Simulation summary

* ScTiMn4 in F-43m: MS1 (remark: doubtful) mean atomic volume 13.5 A^3/atom
* AgCuIn2Se4 in I-4, [001]–[100] shear strain: +1.5%: PET-OMAD-S (machine-learned potential) frequency of the lowest Γ-point optical mode (negative values denote imaginary frequencies) 34.33 cm^-1
* Tl2SnO3 in Pnma: DFT (r2SCAN) pressure coefficient of the band gap dE_g/dP 12.5 meV/GPa, computed hydrostatic deformation potential of the gap (dE_g/dlnV) -0.50 eV, computed derivative of the smallest direct gap with respect to ln V 1.41 eV, bulk modulus B 40.1 GPa
* ScRu2Ga in Fm-3m: DFT (r2SCAN) absorptive part of the interband relative permittivity at 3 eV 7.4, absorptive part of the interband relative permittivity at 5 eV 13